First-principles data

r²SCAN+rVV10 gives Fr2NaGdI6 (space group Fm-3m) a net spin moment of 0.70 μ_B/atom.

RPBE gives the (010) Sc4Sb3Te surface (space group Cmmm) a RPBE molecular adsorption energy of N2 of -0.14 eV.

r2SCAN predicts that La2CoC4 (lanthanum cobalt carbide) (space group Ibam) has an absolute value of the nuclear quadrupole coupling constant of cobalt of 49.9 MHz and a Co NQR frequency ν_NQR (highest line) of 10.5 MHz.

r2SCAN gives Li2HfSe2S (space group Immm) an E above hull of 32 meV atom⁻¹, an atomization energy per atom of 4.49 eV atom⁻¹, a density ρ of 5.44 g/cm3 and a SOC-corrected formation energy of -1.566 eV atom⁻¹.

r²SCAN+U gives Bi4CoFe3O12 (space group P1) an electron mass parallel to the b-axis of 7.1 m_e and an electron m* at 2° relative to [1−11] of 22 m_e.

r²SCAN+rVV10 predicts that Pm-3m HfIr3(110) deposited on Fd-3m MgAl2O4(110) has a shortest interfacial contact distance of 1.99 Å and a potential step due to the interface dipole of 0.00 eV.

r2SCAN predicts that Zr3O2 (space group Pmn21) has a mean atomic volume of 14.5 Å3/atom.

r2SCAN predicts that WBe2SiN4 (space group R3m) has a density ρ of 6.84 g/cm3, a decomposition energy ΔEd (compound minus competing phases) of 122 meV atom⁻¹ and an atomization energy per atom of 5.96 eV atom⁻¹.

r²SCAN with HSE06 band edges gives the aluminum vacancy (V_Al) in BaAlBO3F2 (space group P-62c) (under the most favorable growth conditions for the defect) a defect formation energy E^f for a mid-gap Fermi level of 1.87 eV.

r2SCAN predicts that the C 1s core level of Ta4AlC2 (space group Cmcm) (reference: graphite, in space group 194) has a binding energy with respect to EF of 282.93 eV, a ΔBE of -1.47 eV, an initial-state component of the XPS chemical shift of -0.32 eV and a final-state contribution to the core-level shift of -1.15 eV.

r2SCAN predicts that RhSbF6 (space group Fm-3m) has an electron occupation of the 2p subshell per fluorine atom of 5.6 and a fluorine 2p band centre (filled states only, valence band top at zero) of -4.44 eV.

r²SCAN+U+rVV10 predicts that Ga2MnBr4Cl4 (space group C2/m) has a net spin moment of 0.00 μ_B/atom.